Simulation summary

NbCuGeSi (P4/nmm) by r2SCAN → number of electrons in occupied 4p states per Ge atom 2.6, germanium 4p band centre (filled states only, Fermi level at zero) -4.60 eV, number of electrons in occupied 3p states per Si atom 3.0, silicon 3p band centre (filled states only, Fermi level at zero) -4.16 eV
Ba3Fe2Ge4O14 (#5) by r2SCAN+U shifted to the HSE06 gap → long-wavelength limit of the optical refractive index n∞ 1.85, ε_inf 3.42, refractive index n (λ = 589 nm) 1.89, optical anisotropy Δn in the long-wavelength limit 0.072, birefringence Δn at 589 nm 0.085, Vd 30
NaMn3O8 (#12) by r2SCAN+U → spontaneous magnetization 0.47 T, spin polarization P at the Fermi energy 100 %
Ca2ZnO3 (Cmc21), interstitial Zn by r2SCAN with HSE06 band edges (remark: further charges may be stable) → 0–0 transition energy for hole capture starting from charge state +1 2.82 eV, reorganisation energy λ for hole capture by a centre of charge +1 1.39 eV, mean phonon energy of the q → q + 1 hole-capture transition with q = +1 48 meV, crossing-point barrier for nonradiative multiphonon hole capture by the center in charge state +1 0.37 eV, PL peak position for radiative hole capture by the +1 charge state 1.43 eV, emission linewidth at 300 K for hole capture by the +1 charge state 0.71 eV
BaSrAs2 (#189) by r2SCAN + SOC (remark: The undoped crystal's own electrons and holes change the coefficient by 10 μV/K or more up to 10¹⁸ per cm³ at 600 K and up to 10¹⁹ at 900 K, and the second set's often at heavier doping and lower temperature too. Those values, of which some even have their sign reversed, hang on the gap, and on giving electrons and holes the same relaxation time. r2SCAN usually makes a gap too narrow. HSE06 gives these bands a gap of 0.82 eV) → thermoelectric power of the undoped crystal parallel to the a axis at 300 K 148 μV/K, thermoelectric power of the undoped crystal parallel to the a axis at 600 K 188 μV/K, thermoelectric power of the undoped crystal parallel to the a axis at 900 K 169 μV/K, intrinsic Scc(300 K) -619 μV/K, intrinsic Scc(600 K) -446 μV/K, intrinsic Scc(900 K) -390 μV/K
KCuCrCl6 (#5) by r2SCAN+U+rVV10 shifted to the HSE06 gap → direct absorption edge (α = 1 μm⁻¹) 2.86 eV, computed absorption onset energy minus bandgap 0.03 eV, direct absorption edge (α = 10 μm⁻¹) 3.68 eV, absorption coefficient at 589 nm from direct transitions 0.00 per μm, theoretical maximum power conversion efficiency of a 0.5 μm thick solar cell from direct absorption 2.8 %
InAl3Sb2As2 (#160) by PBEsol (remark: without LO-TO splitting) → ω_max(Γ) 361 cm^-1
Cu3B2P2O9(HPO4)(OH)2 (#9) by r2SCAN → electron effective mass me* along the a direction 2.6 mₑ
manganese bismuth telluride (Bi2MnTe4) (#12) by r2SCAN+rVV10 → effective mass of holes at 12° to the c-axis 0.55 mₑ, mh* along b 1.4 mₑ, mh* (12° from a*) 1.8 mₑ
As(0001) with a SrHg(111) overlayer by r2SCAN+rVV10 → work per unit area to separate the interface into two free surfaces 0.80 J/m2, minimum distance across the interface d_min 2.75 Å, ΔΦ (SrHg relative to As) -1.40 eV
CeAuSn (#186) by r2SCAN → bulk modulus B 77 GPa
TiNiIrPt (#47) by r2SCAN → average volume per atom 14 Å3/atom
Co4ZnGa5 (#123) by r2SCAN → imaginary part of the dielectric constant due to interband transitions at 3 eV 13, imaginary part of the dielectric constant due to interband transitions at 5 eV 14
copper magnesium tin selenide (Cu2MgSnSe4) (#111) by r2SCAN + SOC (remark: The undoped crystal's own electrons and holes change the coefficient by 10 μV/K or more up to 10²⁰ per cm³ at 300 K, up to 10²¹ at 600 K and up to 10²¹ at 900 K, and the second set's often at heavier doping and lower temperature too. Those values, of which some even have their sign reversed, hang on the overlap, and on giving electrons and holes the same relaxation time. r2SCAN can close a real gap. HSE06 gives these bands a gap of 0.40 eV) → a-axis electrical conductivity per relaxation time σ/τ of the undoped material at 300 K 5.4 ×10¹⁸ per Ω m s, a-axis electrical conductivity per relaxation time σ/τ of the undoped material at 600 K 8.3 ×10¹⁸ per Ω m s, a-axis electrical conductivity per relaxation time σ/τ of the undoped material at 900 K 12 ×10¹⁸ per Ω m s, undoped electrical conductivity over relaxation time along the c axis at 300 K 4.4 ×10¹⁸ per Ω m s, undoped electrical conductivity over relaxation time along the c axis at 600 K 7.0 ×10¹⁸ per Ω m s, undoped electrical conductivity over relaxation time along the c axis at 900 K 11 ×10¹⁸ per Ω m s
Co5RhO8 (#166) by r2SCAN+U → largest sphere-integrated spin magnetic moment 2.46 μ_B
Ba2Rh2Sb (#15) by r2SCAN+rVV10 → Ba-5d N(EF) per eV per Ba atom 0.14, Rh-4d N(EF) per eV per Rh atom 0.19, Sb-5s N(EF) per eV per Sb atom 0.015, Sb-5p N(EF) per eV per Sb atom 0.17
Sc2Fe5GeB2 (#127) by r2SCAN → local magnetic moment on Sc -0.37 μ_B, local magnetic moment on Ge -0.08 μ_B, local magnetic moment on B -0.18 μ_B
a-Al0.65Si0.35O1.675 by r2SCAN+rVV10 (remark: a learned potential made the glass) → mean Born effective charge (BEC) on aluminum atoms 2.77 e, mean Born effective charge (BEC) on oxygen atoms -1.74 e, mean Born effective charge (BEC) on silicon atoms 3.17 e
C7H5LaO7S (#2) by r2SCAN+rVV10 → conduction-band effective mass at 12° from the a axis 3.7 mₑ, electron effective mass along a direction 16° from [1−11] 16 mₑ, me* at 17° from the (010) plane normal 31 mₑ
Sr6Se5 (#12), CB electrons by HSE06 + SOC → S (900 K, doping 1e+18 cm⁻³) -376 μV/K, S (900 K, doping 1e+19 cm⁻³) -403 μV/K, S (900 K, doping 1e+20 cm⁻³) -262 μV/K, S (900 K, doping 1e+21 cm⁻³) -89 μV/K
ZnIn2SeS3 (P2/m), (001) surface, ending in Se over S, from the bulk band edges by r2SCAN+rVV10 → valence band maximum below the vacuum level 6.6 eV
Ba2Rh5B4 (#69) by r2SCAN → bulk modulus B 148 GPa
strontium yttrium oxide (SrY2O4) (#227), antisite Sr on the Y sublattice (Sr_Y) by r2SCAN with HSE06 band edges (remark: further charges may be stable) → charge-state transition level (0/−) referenced to the VBM 0.91 eV, charge-state transition level (0/−) under the CBM 4.37 eV
Al substituting for Si at the WSi2(110)/Si(001) interface, areal density 1.12 × 10¹⁴ cm⁻² by r2SCAN (remark: an idealized interface; this method failed its lab check) → electron Schottky barrier height 0.55 eV, p-type Schottky barrier height 0.23 eV